At the PBEsol+DMFT at 600 K with a fixed double counting, paramagnetic level, Ti2FeRh2Sn2 [P-4m2] (double counting: fixed, bands: pbesol, kelvin: 600) shows a paramagnetic DMFT band gap of 0.0 eV, a DMFT mass renormalization of 2.26, a DMFT electronic specific heat coefficient per formula unit of 42.0 mJ/(mol K²), a largest screened local moment along one axis from paramagnetic DMFT of 1.27 μB and a largest single-axis instantaneous local moment from dynamical mean-field theory of 2.04 μB.
At the PBEsol+DMFT at 600 K with a fixed double counting, paramagnetic level, Co2Ga3 [P4] (double counting: fixed, bands: pbesol, kelvin: 600) shows a paramagnetic DMFT band gap of 0.0 eV, a DMFT mass renormalization of 1.75, a DMFT electronic specific heat coefficient per formula unit of 15.6 mJ/(mol K²), a largest screened local moment along one axis from paramagnetic DMFT of 0.99 μB and a largest single-axis instantaneous local moment from dynamical mean-field theory of 1.64 μB.
At the PBEsol+DMFT at 600 K with a fixed double counting, paramagnetic level, Co4Pd6Pt4Be [I4/mmm] (double counting: fixed, bands: pbesol, kelvin: 600) shows a paramagnetic DMFT band gap of 0.0 eV, a DMFT mass renormalization of 2.76, a DMFT electronic specific heat coefficient per formula unit of 240.2 mJ/(mol K²), a largest screened local moment along one axis from paramagnetic DMFT of 1.31 μB and a largest single-axis instantaneous local moment from dynamical mean-field theory of 1.82 μB.
At the PBEsol+DMFT at 600 K with a fixed double counting, paramagnetic level, Co2Si3 [Pcca] shows a paramagnetic DMFT band gap of 0.0 eV, a DMFT mass renormalization of 1.22, a DMFT electronic specific heat coefficient per formula unit of 6.9 mJ/(mol K²), a DMFT instantaneous local magnetic moment of 1.325 μB and a long-time local moment from DMFT of 0.10 μB.
According to r2SCAN+DMFT at 600 K with a fixed double counting, paramagnetic, Co2Ni4N [Cmmm] (double counting: fixed, bands: r2scan, kelvin: 600) has a paramagnetic DMFT band gap of 0.0 eV.
At the r2SCAN+DMFT at 600 K with a fixed double counting, paramagnetic level, MnFe3Si4 [R3] (double counting: fixed, kelvin: 600) shows a paramagnetic DMFT band gap of 0.0 eV.
At the PBEsol+DMFT at 600 K with a fixed double counting, paramagnetic level, Ti3Mn2In [P3m1] (double counting: fixed, bands: pbesol, kelvin: 600) shows a paramagnetic DMFT band gap of 0.0 eV, a long-time local moment from DMFT of 2.18 μB and a largest single-axis instantaneous local moment from dynamical mean-field theory of 2.84 μB.
At the PBEsol+DMFT at 600 K with a fixed double counting, paramagnetic level, CoOs3 [P-6m2] shows a paramagnetic DMFT band gap of 0.0 eV, a DMFT mass renormalization of 1.58, a DMFT electronic specific heat coefficient per formula unit of 20.5 mJ/(mol K²), a largest single-axis instantaneous local moment from dynamical mean-field theory of 1.61 μB and a largest screened local moment along one axis from paramagnetic DMFT of 0.59 μB.
At the r2SCAN+DMFT at 600 K with a fixed double counting, paramagnetic level, Zr3Co2Pd2Sn3 [I-4m2] (double counting: fixed, bands: r2scan, kelvin: 600) shows a paramagnetic DMFT band gap of 0.0 eV, a largest screened local moment along one axis from paramagnetic DMFT of 1.35 μB and a largest single-axis instantaneous local moment from dynamical mean-field theory of 1.69 μB.
According to PBEsol+DMFT at 600 K with a fixed double counting, paramagnetic, Cu3NiAl4Se8 [P-4] (double counting: fixed, bands: pbesol, kelvin: 600) has a paramagnetic DMFT band gap of 1.5 eV, a largest screened local moment along one axis from paramagnetic DMFT of 0.94 μB and a largest single-axis instantaneous local moment from dynamical mean-field theory of 1.03 μB.
At the PBEsol+DMFT at 600 K with a fixed double counting, paramagnetic level, Sc5Co8Sn3 [Pm-3m] (double counting: fixed, bands: pbesol, kelvin: 600) shows a paramagnetic DMFT band gap of 0.0 eV, a DMFT mass renormalization of 1.81, a DMFT electronic specific heat coefficient per formula unit of 70.6 mJ/(mol K²), a largest screened local moment along one axis from paramagnetic DMFT of 0.38 μB and a largest single-axis instantaneous local moment from dynamical mean-field theory of 1.43 μB.
At the PBEsol+DMFT at 600 K with a fixed double counting, paramagnetic level, Ti2FeAl [F-43m] (double counting: fixed, bands: pbesol, kelvin: 600) shows a paramagnetic DMFT band gap of 0.0 eV, a DMFT mass renormalization of 1.50, a DMFT electronic specific heat coefficient per formula unit of 28.2 mJ/(mol K²), a largest screened local moment along one axis from paramagnetic DMFT of 0.65 μB and a largest single-axis instantaneous local moment from dynamical mean-field theory of 1.90 μB.
According to PBEsol+DMFT at 600 K with a fixed double counting, paramagnetic, Ti3Mn2C [R32] (double counting: fixed, bands: pbesol, kelvin: 600) has a paramagnetic DMFT band gap of 0.0 eV, a DMFT mass renormalization of 1.99, a DMFT electronic specific heat coefficient per formula unit of 31.5 mJ/(mol K²), a largest screened local moment along one axis from paramagnetic DMFT of 1.59 μB and a largest single-axis instantaneous local moment from dynamical mean-field theory of 2.66 μB.
At the PBEsol+DMFT at 600 K with a fixed double counting, paramagnetic level, Fe13Ge3 [Pm-3m] shows a paramagnetic DMFT band gap of 0.0 eV, a largest single-axis instantaneous local moment from dynamical mean-field theory of 2.65 μB and a largest screened local moment along one axis from paramagnetic DMFT of 2.42 μB.
At the r2SCAN+DMFT at 600 K with a fixed double counting, paramagnetic level, GdNi2Ga [Pmma] (double counting: fixed, bands: r2scan, kelvin: 600) shows a paramagnetic DMFT band gap of 0.0 eV and a DMFT mass renormalization of 1.18.
According to PBEsol+DMFT at 600 K with a fixed double counting, paramagnetic, LaFeSiH [Pnma] has a paramagnetic DMFT band gap of 0.0 eV, a DMFT mass renormalization of 1.90, a DMFT electronic specific heat coefficient per formula unit of 16.4 mJ/(mol K²), a largest single-axis instantaneous local moment from dynamical mean-field theory of 2.05 μB and a largest screened local moment along one axis from paramagnetic DMFT of 1.00 μB. Measurements on LaFeSiH (ZrCuSiAs type, P4/nmm) find a band gap of 0 eV (a metal, no gap).
According to r2SCAN+DMFT at 600 K with a fixed double counting, paramagnetic, MnFe2B4 [Immm] has a paramagnetic DMFT band gap of 0.0 eV, a largest single-axis instantaneous local moment from dynamical mean-field theory of 2.14 μB and a largest screened local moment along one axis from paramagnetic DMFT of 1.07 μB.
According to r2SCAN+DMFT at 600 K with a fixed double counting, paramagnetic, MoFeC [Fdd2] (double counting: fixed, bands: r2scan, kelvin: 600) has a paramagnetic DMFT band gap of 0.0 eV, a largest screened local moment along one axis from paramagnetic DMFT of 1.12 μB and a largest single-axis instantaneous local moment from dynamical mean-field theory of 2.07 μB.
According to r2SCAN+DMFT at 600 K with a fixed double counting, paramagnetic, TiMnH [R3] (double counting: fixed, bands: r2scan, kelvin: 600) has a paramagnetic DMFT band gap of 0.0 eV, a largest screened local moment along one axis from paramagnetic DMFT of 1.31 μB and a largest single-axis instantaneous local moment from dynamical mean-field theory of 2.42 μB.
At the PBEsol+DMFT at 600 K with a fixed double counting, paramagnetic level, Nb3Fe2CoC [Fd-3m] (double counting: fixed, bands: pbesol, kelvin: 600) shows a paramagnetic DMFT band gap of 0.0 eV, a DMFT mass renormalization of 1.70, a DMFT electronic specific heat coefficient per formula unit of 34.3 mJ/(mol K²), a largest screened local moment along one axis from paramagnetic DMFT of 0.90 μB and a largest single-axis instantaneous local moment from dynamical mean-field theory of 2.08 μB.
According to r2SCAN+DMFT at 600 K with U = 7.6 eV and a fixed double counting, paramagnetic, kagome Fe3Sn2 [R-3m] (u: 7.6, double counting: fixed, bands: r2scan, kelvin: 600) has a paramagnetic DMFT band gap of 0.0 eV, a largest screened local moment along one axis from paramagnetic DMFT of 1.64 μB and a largest single-axis instantaneous local moment from dynamical mean-field theory of 2.264 μB.
According to PBEsol+DMFT at 600 K, paramagnetic, Mn2N3 [P-3m1] (double counting: following, bands: pbesol, kelvin: 600) has a paramagnetic DMFT band gap of 0.0 eV, a DMFT mass renormalization of 1.30, a DMFT electronic specific heat coefficient per formula unit of 8.3 mJ/(mol K²), a largest screened local moment along one axis from paramagnetic DMFT of 0.30 μB and a largest single-axis instantaneous local moment from dynamical mean-field theory of 1.94 μB.
At the r2SCAN+DMFT at 600 K with a fixed double counting, paramagnetic level, LaNi2Al3 [Cmcm] shows a paramagnetic DMFT band gap of 0.0 eV, a DMFT mass renormalization of 1.10, a DMFT electronic specific heat coefficient per formula unit of 7.2 mJ/(mol K²), a largest single-axis instantaneous local moment from dynamical mean-field theory of 0.94 μB and a largest screened local moment along one axis from paramagnetic DMFT of 0.03 μB.
According to r2SCAN+DMFT at 600 K with a fixed double counting, paramagnetic, Co3Ni [Pm-3n] (double counting: fixed, bands: r2scan, kelvin: 600) has a paramagnetic DMFT band gap of 0.0 eV, a largest screened local moment along one axis from paramagnetic DMFT of 0.90 μB and a largest single-axis instantaneous local moment from dynamical mean-field theory of 1.62 μB.
According to PBEsol+DMFT at 600 K with a fixed double counting, paramagnetic, W5Si3-type Cr5Si3 (double counting: fixed, bands: pbesol, kelvin: 600) has a paramagnetic DMFT band gap of 0.0 eV, a DMFT mass renormalization of 1.65, a DMFT electronic specific heat coefficient per formula unit of 29.1 mJ/(mol K²), a largest screened local moment along one axis from paramagnetic DMFT of 0.64 μB and a largest single-axis instantaneous local moment from dynamical mean-field theory of 2.13 μB. In experiments on Cr5Si3 (I4/mcm), the band gap is 0 eV (metallic, no gap).
According to PBEsol+DMFT at 600 K with J = 0.2 eV, paramagnetic, calcite-type VBO3 (j: 0.2, double counting: following, bands: pbesol, kelvin: 600) has a paramagnetic DMFT band gap of 2.19 eV, a largest screened local moment along one axis from paramagnetic DMFT of 1.87 μB and a largest single-axis instantaneous local moment from dynamical mean-field theory of 2.05 μB.
At the r2SCAN+DMFT at 600 K, paramagnetic level, Nb2VN3 [P-6m2] (double counting: following, bands: r2scan, kelvin: 600) shows a paramagnetic DMFT band gap of 0.0 eV, a largest screened local moment along one axis from paramagnetic DMFT of 0.98 μB and a largest single-axis instantaneous local moment from dynamical mean-field theory of 1.97 μB.
At the r2SCAN+DMFT at 600 K with a fixed double counting, paramagnetic level, CaFe3Sn4 [Fmmm] (double counting: fixed, bands: r2scan, kelvin: 600) shows a paramagnetic DMFT band gap of 0.0 eV, a largest screened local moment along one axis from paramagnetic DMFT of 1.76 μB and a largest single-axis instantaneous local moment from dynamical mean-field theory of 2.32 μB.
According to PBEsol+DMFT at 600 K with a fixed double counting, paramagnetic, Fe3PtAl3Si [R3] (double counting: fixed, bands: pbesol, kelvin: 600) has a paramagnetic DMFT band gap of 0.0 eV, a DMFT mass renormalization of 2.14, a DMFT electronic specific heat coefficient per formula unit of 53.0 mJ/(mol K²), a largest screened local moment along one axis from paramagnetic DMFT of 0.89 μB and a largest single-axis instantaneous local moment from dynamical mean-field theory of 1.87 μB.
According to PBEsol+DMFT at 600 K with U = 5.3 eV and no U on the anions, paramagnetic, Mg3IrO6 [R3] (u: 5.3, double counting: following, bands: pbesol, kelvin: 600) has a paramagnetic DMFT band gap of 0.0 eV, a DMFT mass renormalization of 1.36, a DMFT electronic specific heat coefficient per formula unit of 24.9 mJ/(mol K²), a largest screened local moment along one axis from paramagnetic DMFT of 0.59 μB and a largest single-axis instantaneous local moment from dynamical mean-field theory of 1.60 μB.
At the r2SCAN+DMFT at 600 K, paramagnetic level, NaYV2O6 [Pmn21] (double counting: following, bands: r2scan, kelvin: 600) shows a paramagnetic DMFT band gap of 0.0 eV, a largest screened local moment along one axis from paramagnetic DMFT of 0.50 μB and a largest single-axis instantaneous local moment from dynamical mean-field theory of 1.56 μB.
At the r2SCAN+DMFT at 600 K with a fixed double counting, paramagnetic level, NiRh4Si2 [R-3m] (double counting: fixed, kelvin: 600) shows a paramagnetic DMFT band gap of 0.0 eV and a DMFT mass renormalization of 1.46.